Simulation summary

According to HSE06 on a learned potential's paths, Be diffusion via vacancies in zinc-blende beryllium sulfide [F-43m] (ion charge: 2, path: the easiest) has a migration barrier of 1.66 eV.
At the HSE06 level, RuPt<sub>4</sub>NiAl<sub>4</sub> [Amm2] shows a magnetic moment of 0.1 μB per atom.
At the r2SCAN+rVV10 level, the (100) surface of PtSiS [P213] shows a surface ionization energy of 5.7 eV.
According to SevenNet-l3i5 (machine-learned potential), LaTiPt<sub>2</sub>Zn [I-4m2] (+0.75% biaxial strain in the (100) plane) has a lowest optical phonon at the zone centre (negative if imaginary) of 50.87 cm⁻¹.